First-principles data

Y2FeCo3 (10-10) in P63/mmc (thickness t = 8.8 Å) was studied in optPBE-vdW (remark: doubtful: it includes the strain energy of another functional's geometry), where its surface energy per unit area equals 1.44 J m⁻².
Within r²SCAN, PrCuSn2 (131) in Cmcm (outermost layer Cu, subsurface Sn) is found to have a surface energy per unit area of 0.65 J m⁻².